DFT results

| Crystal | Symmetry | System | Method | Remark | Calculated VBM–CBM gap [eV] | measured |
|---|---|---|---|---|---|---|
| Ni3Cu4 | I4/mmm, no. 139 | - | DFT (r2SCAN) | - | 0.0 | - |
| La2PdAs2 | P63/mmc, no. 194 | - | hybrid DFT (HSE06) | - | 0.0 | - |
| La2GeSi2 | C2/m | - | hybrid DFT (HSE06) | - | 0.0 | - |
| KNpTiO5 | C2/c, no. 15 | - | DFT (r2SCAN) | - | 0.8 | - |
| ordered PbSnS1.5Te0.5 | Cm, no. 8 | - | hybrid DFT (HSE06) | - | 0.6 | - |
| C4Cl6Ge2O4Ru | P21/c | at 1 GPa | HSE06+D3 | - | 4.4 | - |
| WPt2 | Immm | at 12 GPa | AM05 | - | 0.0 | - |
| ZnVO3 | Cmcm, no. 63 | - | HISS | - | 5.2 | - |
| MgCdScN | Pm, no. 6 | Pm site ordering, fraction of unlike pairs = 33% | HISS | - | 0.2 | - |
| RbMgCrCl6 | P312, no. 149 | - | hybrid DFT (HSE06) | - | 4.2 | - |
| ordered Ga0.5Al1.5PBi | R3m, no. 160 | - | DFT-PBEsol | - | 0.0 | - |
| FeN4 | P-1, no. 2 | -1% (001) biaxial strain | DFT (r2SCAN) | - | 0.0 | - |
| ordered Sn0.5Si0.5Te | Cm, no. 8 | - | r²SCAN+rVV10 | - | 0.2 | - |
| BaBi4O6Br2 | I4/mmm | - | DFT (r2SCAN) | - | 0.0 | - |
| ordered ZrS0.5Se0.5Te | P3m1, no. 156 | +0.8% uniaxial strain parallel to [11-20] | HSE06+D3(BJ) | - | 0.0 | - |
| AlCoSe3 | Cmc21, no. 36 | with the lattice vectors of FeCoSe3 | mBEEF | - | 0.0 | - |
| Sr3Ce2ThN6 | C2/m | - | hybrid DFT (HSE06) | - | 2.0 | - |
| Tl2ZrBr5I | I4mm, no. 107 | with the lattice vectors of Cs2ZrBr5I | DFT (LDA) | - | 2.0 | - |
| RuGe2 | P4/mmm | on the lattice of RuSi2 | SCAN | - | 0.0 | - |
| SrGeF6 | R-3, no. 148 | - | GW (G₀W₀@r²SCAN) | - | 11.6 | - |
| NdB | Cmcm, no. 63 | - | rev-vdW-DF2 | 4f levels left out | 0.0 | - |
| ThO2 | Fm-3m | - | DFT-PBE | - | 4.4 | band gap 5.75 eV |
| Ga5As3Te3 | Cm, no. 8 | - | hybrid DFT (HSE06) | - | 0.2 | - |
| Ag0.1Cu0.9AlO2 | R-3m, no. 166 | random-alloy phase | hybrid DFT (HSE06) | - | 3.4 | - |
| Ba5AuZn4 | P4/mmm, no. 123 | +0.75% uniaxial strain parallel to [100] | DFT-PBEsol | - | 0.0 | - |
| MgTiIrGa | F-43m, no. 216 | - | B3LYP | - | 2.0 | - |
| Zn8HfSn15O40 | Cm, no. 8 | - | r²SCANh | - | 2.8 | - |
| C14H8Se2 | P21/c, no. 14 | with the lattice vectors of C14H8S2 | HSE12 | - | 3.3 | - |
| Ba6IrPt | R-3, no. 148 | (11-20) facet, 11.4-Å-thick slab | optB88-vdW | - | 0.0 | - |
| Al5NP3As | R3m, no. 160 | with the lattice vectors of Ga5NP3As | DFT-PBEsol | - | 0.0 | - |
| LiSr3MoO6 | C2/c, no. 15 | - | r²SCAN+U | - | 1.1 | - |
| SnC | P63mc, no. 186 | -1.6% uniaxial strain parallel to [11-20] | DFT-PBEsol | - | 0.8 | - |